DFT results

[r2SCAN with HSE06 band edges] ZnInGaO4 (space group R3m), Si on Ga's site (remark: further charges may be stable): (+/0) donor level below the conduction band = 0.03 eV
[HSE] La4 O12 Zr3 (space group P1, triclinic), missing La atom, Wyck. 1a, frac. coords. 0.1 0.27 0.57 (remark: further charges may be stable): (3+/2+) triple donor level below the conduction band = 4.60 eV, (2+/+) double donor level above the valence band = 1.21 eV, (2+/+) double donor level below the conduction band = 4.26 eV, (+/0) donor level above the valence band = 1.26 eV, (+/0) donor level below the conduction band = 4.21 eV
[r2SCAN with HSE06 band edges] O4 V1 Y1 (space group I41/amd, tetragonal), N substituting for O (remark: further charges may be stable): (3+/2+) triple donor level below the conduction band = 3.79 eV, (2+/0) transition level above the valence band = 1.72 eV, (2+/0) transition level below the conduction band = 2.77 eV, (0/−) acceptor level above the valence band = 2.27 eV, (0/−) acceptor level below the conduction band = 2.22 eV
[r2SCAN with HSE06 band edges] 3C-SiC (space group F-43m), interstitial Li: (+/0) donor level below the conduction band = 0.04 eV
[r2SCAN with HSE06 band edges] O3 Se1 Sr1 (space group P21/m, monoclinic), interstitial O: (2+/+) double donor level below the conduction band = 4.56 eV, (+/0) donor level above the valence band = 0.72 eV, (+/0) donor level below the conduction band = 4.43 eV, (−/2−) double acceptor level above the valence band = 3.43 eV, (−/2−) double acceptor level below the conduction band = 1.72 eV